{"formula": "Ce2 Ga5 Ni3", "sg": "Ibam, no. 72", "xc": "r2SCAN meta-GGA", "net spin moment [μB per atom]": 0.00}
{"formula": "ABW-type RbAlSiO₄", "case": "V_Rb defect, growth conditions giving the lowest defect formation energy", "xc": "r²SCAN with HSE06 band edges", "remark": "further charges may be stable", "E_f(q = 0, E_F = E_VBM) [eV]": 1.97, "E_f(q = -1, E_F = E_VBM) [eV]": 3.49}
{"formula": "Hf1 Mo1 Pt1 Ti1", "sg": "F-43m, no. 216", "xc": "r2SCAN meta-GGA", "C11 [GPa]": 347, "C12 [GPa]": 121, "C44 [GPa]": 76.0}
{"formula": "B₁₃C₂(01-12) (R-3m)/HgF₂(110) (Fm-3m) stack", "xc": "r²SCAN+rVV10", "minimum atom–atom distance between film and substrate [Å]": 1.39, "interfacial dipole energy [eV]": -0.38}
{"formula": "Ca1 Pd1 Rh1 Sn2", "sg": "P4/nmm, no. 129", "xc": "r2SCAN meta-GGA", "C11 [GPa]": 125, "C12 [GPa]": 70.1, "C13 [GPa]": 80.4, "C33 [GPa]": 142, "C44 [GPa]": 27.7, "C66 [GPa]": 44.6}
{"formula": "In1 N1 O1 Zn1", "sg": "P3m1, no. 156", "xc": "r2SCAN meta-GGA", "bulk modulus B_0 [GPa]": 138}
{"formula": "Cl8 Cu2 Sn1 Tl1", "sg": "P-1, no. 2", "xc": "r²SCAN+U+rVV10", "MFA critical temperature T_c [K]": 277, "paramagnetic Curie temperature θ_p [K]": 210}
{"formula": "Ta3Nb4Mo2", "sg": "C2/m", "xc": "r2SCAN meta-GGA", "N(E_F) [per eV per atom]": 1.06}